DFT results

Task: estimate the PET-OMAD-S (machine-learned potential) result for RuGa in R$\bar{3}$m.
Answer: mean linear thermal expansion coefficient at 300 K 10.46 10⁻⁶/K, mean Grüneisen parameter at 300 K 2.212, heat capacity at constant pressure at 300 K 48.02 J/(mol K) and entropy at 298.15 K 65.30 J/(mol K)

Task: estimate the PBEsol result for Y3TlZn2 in P-3m1.
Answer: mean linear thermal expansion coefficient at 300 K 11.86 10⁻⁶/K, mean Grüneisen parameter at 300 K 1.353, heat capacity at constant pressure at 300 K 151.74 J/(mol K) and entropy at 298.15 K 266.88 J/(mol K)